P(Si) in HgCuAgSiS4 (I-4) (under the most favorable growth conditions for the defect) was studied in r2SCAN with HSE06 band edges, where its defect formation energy at the valence band maximum (q = +1) equals -0.48 eV and its defect formation energy at the valence band maximum (q = 0) equals 0.96 eV.
Se(Zn) in Zn3TeSe2 (Cc) (under growth conditions most conducive to the defect, on the 4a site at (0.03, 0.41, 0.02)) was studied in r2SCAN+rVV10 with HSE06 band edges, where its defect formation energy at the valence band maximum (q = +2) equals 2.03 eV, its defect formation energy at the valence band maximum (q = +1) equals 2.12 eV, its defect formation energy at the valence band maximum (q = 0) equals 2.72 eV, its defect formation energy at the valence band maximum (q = -1) equals 4.19 eV and its defect formation energy at the valence band maximum (q = -2) equals 5.79 eV.
Within r2SCAN+rVV10 with HSE06 band edges, C on As's site in Ca6Sb2AsP (P21/c) (in the growth that favours it most) is found to have a defect formation energy at the valence band maximum (q = +1) of 2.42 eV, a defect formation energy at the valence band maximum (q = 0) of 2.61 eV and a defect formation energy at the valence band maximum (q = -1) of 3.41 eV.
Within r2SCAN with HSE06 band edges, Te on Mg's site in Mg3TeO6 (R3) (site 3a at 0 0 0.21, in the growth that favours it most) (remark: further charges may be stable) is found to have a defect formation energy at the valence band maximum (q = +2) of -3.20 eV, a defect formation energy at the valence band maximum (q = +1) of 0.69 eV and a defect formation energy at the valence band maximum (q = 0) of 4.38 eV.
Within r2SCAN+rVV10 with HSE06 band edges, Va(B) in C2H9BKN (P21/c) (in equilibrium with the competing phases the host would decompose into) is found to have a defect formation energy at the valence band maximum (q = +1) of -1.49 eV, a defect formation energy at the valence band maximum (q = 0) of 1.38 eV and a defect formation energy at the valence band maximum (q = -1) of 5.22 eV.
Within r2SCAN with HSE06 band edges, Cl on O's site in La3SbO3 (C2/m) (site 4i at 0.06 0 0.2, in the growth that favours it most) is found to have a defect formation energy at the valence band maximum (q = +1) of 0.91 eV and a defect formation energy at the valence band maximum (q = 0) of 1.36 eV.
Sm on Pb's site in Pb2ZrTiO6 (P4mm) (in the growth that favours it most) was studied in r2SCAN with HSE06 band edges (remark: further charges may be stable), where its defect formation energy at the valence band maximum (q = +1) equals -1.69 eV.
Within r2SCAN+rVV10 with HSE06 band edges, Mg(Al) in AlCdSbTe (R3m) (under the most favorable growth conditions for the defect) is found to have a defect formation energy at the valence band maximum (q = 0) of 1.30 eV and a defect formation energy at the valence band maximum (q = -1) of 1.35 eV.
C(O) in YCo3O6 (yttrium cobalt oxide) (C2/m) (Wyckoff position 4i (0.23, 0, 0.69), chemical potentials set by the decomposition products) was studied in r2SCAN with HSE06 band edges, where its defect formation energy at the valence band maximum (q = -2) equals 14.68 eV.
Within r2SCAN with HSE06 band edges, O(i) in SrCaC2O6 (Pmc21) (under the most favorable growth conditions for the defect) is found to have a defect formation energy at the valence band maximum (q = 0) of 2.98 eV, a defect formation energy at the valence band maximum (q = -1) of 5.47 eV and a defect formation energy at the valence band maximum (q = -2) of 8.15 eV.
N on Si's site in β-Si3N4 (P63/m) (in the growth that favours it most) was studied in r2SCAN with HSE06 band edges, where its defect formation energy at the valence band maximum (q = +1) equals 8.77 eV, its defect formation energy at the valence band maximum (q = 0) equals 9.88 eV, its defect formation energy at the valence band maximum (q = -1) equals 12.38 eV, its defect formation energy at the valence band maximum (q = -2) equals 15.21 eV and its defect formation energy at the valence band maximum (q = -3) equals 19.14 eV.
H(i) in MgPd2PtO6 (magnesium palladium platinum oxide) (Cmmm) (in equilibrium with the competing phases the host would decompose into) was studied in r2SCAN with HSE06 band edges, where its defect formation energy at the valence band maximum (q = +1) equals 0.95 eV and its defect formation energy at the valence band maximum (q = 0) equals 1.41 eV.
Within r2SCAN with HSE06 band edges, Va(S) in Ag4P2S7 (C2/c) (8f site at (0.0, 0.37, 0.6), most favorable growth conditions for the defect) (remark: further charges may be stable) is found to have a defect formation energy at the valence band maximum (q = 0) of 1.00 eV.
O(F) in cubic scandium fluoride (under the most favorable growth conditions for the defect) was studied in r2SCAN with HSE06 band edges, where its defect formation energy at the valence band maximum (q = 0) equals 2.10 eV and its defect formation energy at the valence band maximum (q = -1) equals 6.25 eV.
S(i) in ordered ZrSe0.5S1.5 (C2/m) (under the most favorable growth conditions for the defect) was studied in r2SCAN+rVV10 with HSE06 band edges (remark: further charges may be stable), where its defect formation energy at the valence band maximum (q = 0) equals 1.39 eV, its defect formation energy at the valence band maximum (q = -1) equals 3.01 eV and its defect formation energy at the valence band maximum (q = -2) equals 3.57 eV.
Within r2SCAN with HSE06 band edges, Pb(Bi) in Bi2BaB4O10 (P21/c) (4e position (0.27, 0.65, 0.63), grown under conditions most conducive to this defect) is found to have a defect formation energy at the valence band maximum (q = 0) of 0.75 eV and a defect formation energy at the valence band maximum (q = -1) of 2.25 eV.
P(S) in NdCuS2 (neodymium copper sulfide) (P21/c) (4e position (0.41, 0.12, 0.72), grown under conditions most conducive to this defect) was studied in r2SCAN with HSE06 band edges, where its defect formation energy at the valence band maximum (q = -1) equals 2.09 eV.
F(Te) in ordered Cd0.5Zn0.5Te (I-42d) (under the most favorable growth conditions for the defect) was studied in r2SCAN+rVV10 with HSE06 band edges, where its defect formation energy at the valence band maximum (q = +1) equals 0.70 eV, its defect formation energy at the valence band maximum (q = 0) equals 2.06 eV, its defect formation energy at the valence band maximum (q = -1) equals 2.83 eV and its defect formation energy at the valence band maximum (q = -2) equals 5.25 eV.
Ar(i) in ferroelectric orthorhombic hafnium oxide (under the most favorable growth conditions for the defect) was studied in r2SCAN with HSE06 band edges, where its defect formation energy at the valence band maximum (q = +4) equals 3.48 eV, its defect formation energy at the valence band maximum (q = +3) equals 3.61 eV, its defect formation energy at the valence band maximum (q = +2) equals 4.50 eV, its defect formation energy at the valence band maximum (q = +1) equals 5.97 eV, its defect formation energy at the valence band maximum (q = 0) equals 7.22 eV and its defect formation energy at the valence band maximum (q = -1) equals 12.19 eV.
Li on Zn's site in CdZn2S3 (Cc) (site 4a at 0.0 0.25 0.5, in the growth that favours it most) was studied in r2SCAN with HSE06 band edges (remark: further charges may be stable), where its defect formation energy at the valence band maximum (q = +1) equals 1.20 eV and its defect formation energy at the valence band maximum (q = -1) equals 1.50 eV.
N on O's site in BaAgP3O9 (P212121) (site 4a at 0.08 0.4 0.77, in the growth that favours it most) was studied in r2SCAN with HSE06 band edges (remark: further charges may be stable), where its defect formation energy at the valence band maximum (q = -1) equals 4.21 eV.
O(As) in Ca5Sn2As6 (calcium tin arsenide) (Pbam) (Wyckoff site 4h, x = 0.07, y = 0.39, z = 0.5, growth conditions giving the lowest defect formation energy) was studied in r2SCAN+rVV10 with HSE06 band edges, where its defect formation energy at the valence band maximum (q = +1) equals 1.01 eV and its defect formation energy at the valence band maximum (q = -1) equals 2.27 eV.
Within r2SCAN with HSE06 band edges, Va(Pt) in platinum pernitride (PtN2) (Pa-3) (in equilibrium with the competing phases the host would decompose into) (remark: further charges may be stable) is found to have a defect formation energy at the valence band maximum (q = -4) of 10.34 eV.
Interstitial Se in monoclinic As2Se3 (P21/c) (in the growth that favours it most) was studied in r2SCAN+rVV10 with HSE06 band edges, where its defect formation energy at the valence band maximum (q = +3) equals 0.72 eV, its defect formation energy at the valence band maximum (q = +2) equals 0.36 eV, its defect formation energy at the valence band maximum (q = +1) equals 1.22 eV, its defect formation energy at the valence band maximum (q = 0) equals 1.11 eV, its defect formation energy at the valence band maximum (q = -1) equals 3.07 eV and its defect formation energy at the valence band maximum (q = -2) equals 4.61 eV.
Va(O) in tetragonal magnesium orthotitanate (8d (0.03, 0.26, 0.75), at the defect's most favourable chemical potentials) was studied in r2SCAN with HSE06 band edges (remark: further charges may be stable), where its defect formation energy at the valence band maximum (q = +2) equals -5.68 eV, its defect formation energy at the valence band maximum (q = +1) equals -1.98 eV and its defect formation energy at the valence band maximum (q = 0) equals 2.09 eV.
Within r2SCAN with HSE06 band edges, Cr on Cu's site in AgCuCdSiSe4 (I-4) (in the growth that favours it most) (remark: further charges may be stable) is found to have a defect formation energy at the valence band maximum (q = +1) of 0.66 eV and a defect formation energy at the valence band maximum (q = 0) of 1.61 eV.
Sr(Mg) in SrMg3TiN4 (strontium magnesium titanium nitride) (I41/a) (16f site at (0.02, 0.41, 0.06), most favorable growth conditions for the defect) was studied in r2SCAN with HSE06 band edges, where its defect formation energy at the valence band maximum (q = 0) equals 1.26 eV, its defect formation energy at the valence band maximum (q = -1) equals 4.69 eV and its defect formation energy at the valence band maximum (q = -2) equals 8.34 eV.
Within r2SCAN with HSE06 band edges, S(N) in scandium carbodiimide (Sc2(CN2)3) (R-3c) (in equilibrium with the competing phases the host would decompose into) is found to have a defect formation energy at the valence band maximum (q = +1) of -0.21 eV, a defect formation energy at the valence band maximum (q = 0) of 3.11 eV, a defect formation energy at the valence band maximum (q = -1) of 6.17 eV, a defect formation energy at the valence band maximum (q = -2) of 10.38 eV and a defect formation energy at the valence band maximum (q = -3) of 15.03 eV.
Within r2SCAN with HSE06 band edges, interstitial Sn in In4Sn3O12 (P1) (in the growth that favours it most) (remark: further charges may be stable) is found to have a defect formation energy at the valence band maximum (q = +4) of -6.82 eV, a defect formation energy at the valence band maximum (q = +3) of -4.21 eV and a defect formation energy at the valence band maximum (q = 0) of 3.90 eV.
Within r2SCAN+rVV10 with HSE06 band edges, F(Se) in CsGaSe3 (cesium gallium selenide) (P21/c) (4e position (0.5, 0.67, 0.69), grown under conditions most conducive to this defect) (remark: further charges may be stable) is found to have a defect formation energy at the valence band maximum (q = +1) of 0.22 eV, a defect formation energy at the valence band maximum (q = 0) of 1.47 eV and a defect formation energy at the valence band maximum (q = -1) of 2.65 eV.
Va(S) in SnAg2Se2S (Cmc21) (under the most favorable growth conditions for the defect) was studied in r2SCAN+rVV10 with HSE06 band edges, where its defect formation energy at the valence band maximum (q = -2) equals 2.67 eV.
Hf vacancy in Hf2ON2 (I4/mmm) (in the growth that favours it most) was studied in r2SCAN with HSE06 band edges (remark: further charges may be stable), where its defect formation energy at the valence band maximum (q = +4) equals 7.34 eV, its defect formation energy at the valence band maximum (q = +3) equals 8.10 eV, its defect formation energy at the valence band maximum (q = +2) equals 8.00 eV, its defect formation energy at the valence band maximum (q = +1) equals 9.34 eV, its defect formation energy at the valence band maximum (q = 0) equals 10.80 eV and its defect formation energy at the valence band maximum (q = -1) equals 12.54 eV.